With hybrid DFT (HSE06), we obtain for tetragonal B₂NP (No. 115) (+2% [001] uniaxial strain) a theoretical bandgap of 1.53 eV. Calculations on rhombohedral CoCmO₃ (No. 167) with hybrid DFT (HSE06) yield a theoretical bandgap of 2.67 eV. With r2SCAN+U, we obtain for tetragonal MoFeSr₃O₇ (No. 107) a formation energy from the elements of -2.64 eV per atom. Calculations on tetragonal NbO₅As (No. 85) with DFT (r2SCAN) yield a minimum arsenic–oxygen bond distance d_min of 1.68 Å and a minimum niobium–oxygen bond distance d_min of 1.77 Å. Calculations on tetragonal CuSrSb (No. 129) with DFT (PBEsol) yield a V/N of 24.7 Å³/atom. Calculations on orthorhombic YGe₃ (No. 63) (+2% biaxial strain parallel to (100)) with optB88-vdW yield a DOS near EF (about ±0.2 eV) of 0.338 states/eV per atom. Calculations on rhombohedral SnC₁₄Si (No. 160) with DFT (PBEsol) yield a DOS near EF (about ±0.4 eV) of 0.088 states/eV per atom. Calculations on PbGe7 (P-43m) with DFT (LDA) yield a formation energy from the elements of 0.12 eV per atom. With Boltzmann equation in r2SCAN, we obtain for Ca3Ga2N4 (C2/c) a relative coherence contribution to the lattice thermal conductivity at room temperature (BTE, r2SCAN) of 11.39 %, a max-to-min anisotropy ratio of the phonon thermal conductivity at room temperature from r²SCAN BTE calculations of 1.39, a smallest eigenvalue of the κL tensor at room temperature (r2SCAN-BTE) of 4.08 W/m-K, a r2SCAN BTE mode-averaged phonon linewidth normalized by frequency at room temperature of 2.32 %, an orientation-averaged phonon thermal conductivity at room temperature from r²SCAN Boltzmann transport calculations of 4.72 W/m-K and an average lattice thermal conductivity at room temperature for a grain size of 20 nm (r2SCAN) of 2.34 W/m-K. With DFT (r2SCAN), we obtain for trigonal Zn₃Hg₂Pb₃S₈ (No. 156) an average electron effective mass of 0.68 m0. Calculations on rhombohedral W₃CeRb₂O₁₂ (No. 166) with DFT (r2SCAN) yield a formation energy from the elements of -2.54 eV per atom. With DFT (r2SCAN), we obtain for monoclinic AuCoSc₄ (No. 15) a mean imaginary dielectric constant ε₂ due to interband transitions at wavelengths of 800 to 2500 nm of 33. Calculations on Al₂O₃ with a crystalline NbZrC₂ metal gate, interfacial oxygen 4.5 nm⁻² with r2SCAN with HSE06 band edges (remark: a learned potential made the glass; doubtful) yield a p-type Schottky barrier height of 4.49 eV. Calculations on cubic PdRb₂F₆ (No. 225) with DFT (r2SCAN) (remark: without LO-TO splitting) yield a maximum zone-center phonon frequency (no LO-TO splitting) of 596 cm^-1. Calculations on MnTiS4 (C2/m) with r2SCAN+rVV10 yield a minimum manganese–sulfur bond distance d_min of 2.35 Å and a minimum titanium–sulfur bond distance d_min of 2.41 Å. With r2SCAN+rVV10, we obtain for KAcTiS4 (P21/m) an energy above the convex hull of 12 meV/atom, a cohesive energy Ec of 5.07 eV per atom, a density of 3.80 g/cm3 and a formation enthalpy with spin-orbit coupling of -1.924 eV per atom. Calculations on tetragonal YSr₄Te₅ (No. 87) with r2SCAN+rVV10 yield an imaginary part of the interband dielectric function at 3 eV of 2.7 and an imaginary part of the interband dielectric function at 5 eV of 6.4. With r2SCAN+rVV10, we obtain for a Fm3̄m Rh(100)/I4₁/a CaZnF₄(001) stack a smallest cross-interface atomic separation of 2.18 Å and an interface dipole barrier of 0.15 eV. Calculations on a sheet of Pd2Se3 (Cmcm) (1 layer) with HSE06+D3 yield a theoretical bandgap of 1.41 eV. With DFT (r2SCAN), we obtain for the (100) surface of BaC2O4 (P-1) (ending in Ba over 2 O) a change in distance of the outermost Ba atoms from the slab midplane on relaxation of -0.13 Å. With r2SCAN+rVV10, we obtain for a-Hf₀.₄₇Si₀.₃₁Zr₀.₂₂O₁.₁₅N₀.₅₆₇ (remark: a learned potential made the glass; this method failed its lab check; its conductivities tend to be low) a κAF at room temperature of 0.736 W/m-K and a thermal diffusivity α at room temperature of 0.317 mm²/s. With DFT (r2SCAN), we obtain for Sc4As3Se (Cmmm) a line resistivity at 8 nm linewidth and 300 K (square cross-section, r2SCAN with any spin-orbit coupling correction) of 32.2 uOhm cm, a Drude relaxation time at room temperature (r2SCAN, with any spin-orbit correction) of 20.3 fs, an electrical resistivity due to phonon scattering at 77 K in the Ziman approximation, using r2SCAN with any correction for spin-orbit interaction of 1.69 uOhm cm, a r2SCAN plasma energy including any spin-orbit correction of 3.83 eV, a d ln ρe-ph/dT at room temperature (r2SCAN, SOC-corrected where applicable) of 0.386 % per K and an electrical resistivity anisotropy ratio (max/min) of 1.03. Calculations on rhombohedral VRbFr₂F₆ (No. 166) with r2SCAN + SOC yield a μ₀M_spin of 0.12 T. With DFT (PBEsol), we obtain for trigonal CuNiCo₄ (No. 156) a total magnetic moment per atom of 1.17 μ_B/atom. Calculations on orthorhombic PbInPtPd (No. 63) with DFT (PBEsol) yield a density of 13.48 g/cm3, a decomposition energy (negative if stable) of 48 meV/atom and a density of states at the Fermi level of 0.38 per eV per atom. Calculations on ZnSnAsP (I212121) with DFT (r2SCAN) yield an isotropic average of the static dielectric tensor of 14.2, an average polar optical phonon (POP) energy of 36 meV and an average phonon energy of 23 meV. Calculations on InGaAsSb (Cc) with PET-OMAD-S (machine-learned potential) yield a lowest optical phonon frequency at Γ (imaginary shown as negative) of 46.26 cm^-1. With PET-OMat-S (machine-learned potential), we obtain for monoclinic TiCs₂F₄Cl₂ (No. 12) (P = 1 GPa) a lowest optical phonon frequency at Γ (imaginary shown as negative) of 11.53 cm^-1. Calculations on tetragonal AuCr₂V₃ (No. 123) with DFT (r2SCAN) yield a mean imaginary dielectric constant ε₂ due to interband transitions at wavelengths of 800 to 2500 nm of 36. Calculations on rhombohedral GaCdAsS (No. 160) with r2SCAN + SOC (remark: The undoped crystal's own electrons and holes change the coefficient by 10 μV/K or more up to 10¹⁸ per cm³ at 900 K, and the second set's often at heavier doping and lower temperature too. Those values hang on the gap, and on giving electrons and holes the same relaxation time. r2SCAN usually makes a gap too narrow. HSE06 gives these bands a gap of 1.30 eV) yield a ratio of a-axis electrical conductivity to relaxation time at 600 K without doping of 0.00044 ×10¹⁸ per Ω m s, a ratio of a-axis electrical conductivity to relaxation time at 900 K without doping of 0.016 ×10¹⁸ per Ω m s, an undoped electrical conductivity over relaxation time along the c axis at 600 K of 0.00024 ×10¹⁸ per Ω m s and an undoped electrical conductivity over relaxation time along the c axis at 900 K of 0.0091 ×10¹⁸ per Ω m s. Calculations on K2Cr2O7 (C2/c) with DFT (r2SCAN) yield an effective mass of holes in the b direction of 9.3 m0, a c-axis hole effective mass of 16 m0 and a mh* along a of 46 m0. With DFT (r2SCAN), we obtain for the (01-1) surface of Hf7TiO16 (P-1) (ending in 2 O over 2 O and HfTiO2, from the bulk band edges) a surface EA of 3.29 eV.